DFT results

Q: What does r²SCAN+rVV10 give for tetragonal RbBr2F (space group P4/mmm, tetragonal)?
A: The electron density of states mass is 0.93 m_e, the effective density of conduction states at 300 K is 2.3e+19 per cm³, the distance to the next conduction band is 3.60 eV, the hole mass is 1.7 m_e, the hole density of states mass is 3.9 m_e and the effective density of valence states at 300 K is 2e+20 per cm³.

Q: What does r²SCAN+rVV10 give for RbAu(110) (Pm-3m) with a SrHfO3(001) (Pnma) overlayer?
A: The work of separation is 1.00 J/m², the shortest distance across is 2.85 Å and the interface dipole is 1.39 eV.

Task: estimate the PBEsol result for alpha-Sr2VO4 ((100)-plane biaxial strain: +2.4%, cell clamped out of plane).
Answer: net moment 0.1 μB/atom

Task: estimate the r²SCAN result for Suzuki-type Li6MgCl8 (space group Fm-3m, cubic).
Answer: vibrational free energy (50 K) 36 meV/atom, vibrational free energy (100 K) 33 meV/atom, vibrational free energy (200 K) 18 meV/atom, vibrational free energy (298 K) -8 meV/atom, vibrational free energy (600 K) -130 meV/atom and vibrational free energy (1000 K) -350 meV/atom

Q: What does r²SCAN+rVV10 with HSE06 band edges give for a chlorine-site vacancy (V_Cl) in monoclinic C4H2Cl2N4O2 (space group C2/c, monoclinic) (8f site, fractional coordinates 0.16, 0.24, 0.36) (remark: further charges may be stable)?
A: The unpaired electrons (charge +1) is 0.00 and the unpaired electrons (charge 0) is 1.

Task: estimate the r²SCAN+U+rVV10 result for rhombohedral CaCu6MnTc8O24 (space group R3, rhombohedral).
Answer: density 6.54 g/cm³ and energy above competing phases 26 meV/atom

Task: estimate the r²SCAN result for rhombohedral Co-Ag-Sn compound Co2AgSn4 (space group R-3m, rhombohedral).
Answer: theoretical band gap 0.0 eV

Task: estimate the r²SCAN+rVV10 result for monoclinic Zn(BF4)2 (space group C2/c, monoclinic).
Answer: isochoric specific heat at 298 K 0.788 J/(g K)

Q: What does r²SCAN+U give for triclinic Ba2MgFe2B2P4O18 (space group P1, triclinic)?
A: The bulk modulus is 96 GPa.

Task: estimate the r²SCAN result for monoclinic Sr-Cu-Ga compound Sr3Cu2Ga7 (100) (space group C2/m, monoclinic) (d_slab = 9.1 Å).
Answer: mean distance to the nearest neighbour 2.681 Å, distance between the film's outermost nuclei 7.904 Å and shortest distance between two atoms 2.406 Å

Q: What does HSE06 give for Sb on Si's site in amorphous Si4O5N2 (mean over sites) (remark: this method missed its lab check in oxides; a learned potential made the glass; HSE06 spreads holes too much in silica; only 3 of 6 sites gave a value)?
A: The vertical level above valence band (charge -1 to 0) is 0.96 eV and the vertical level below conduction band (charge -1 to 0) is 4.37 eV.

Task: estimate the r²SCAN + SOC result for free carriers (electrons) in rhombohedral CaHf(BO3)2 (space group R-3, rhombohedral).
Answer: Seebeck coefficient at 900 K (doping 1e+18 per cm³) -783 μV/K, Seebeck coefficient at 900 K (doping 1e+19 per cm³) -585 μV/K, Seebeck coefficient at 900 K (doping 1e+20 per cm³) -387 μV/K and Seebeck coefficient at 900 K (doping 1e+21 per cm³) -191 μV/K

Task: estimate the r²SCAN+rVV10 and HSE06 result for Cs2PuO2Cl4 (space group C2/m).
Answer: electronic permittivity 2.80, ionic permittivity 2.45, refractive index 1.67, birefringence 0.100, reflectance below the gap 0.063 and electronic polarisability 22.7 Å³ per formula unit

Task: estimate the HSE06 result for Zr on Hf's site next to a vacancy of Hf in HfO2 (space group Pca21) (remark: the host may rearrange around Zr_Hf–v_Hf(-1); Zr_Hf–v_Hf can rearrange into a lower defect).
Answer: transition level above valence band (-1/-2) 1.83 eV and transition level below conduction band (-1/-2) 4.25 eV

Task: estimate the r²SCAN result for orthorhombic AlF3 (aluminum fluoride) (space group Cmcm, orthorhombic).
Answer: energy of formation -3.9 eV/atom
In the lab, AlF3 (R-3c) shows a formation enthalpy of -1510 kJ/mol (298 K).

Q: What does r²SCAN give for tetragonal MgTaN2 (magnesium tantalum nitride) (space group I41/amd, tetragonal)?
A: The volume is 10 Å³/atom.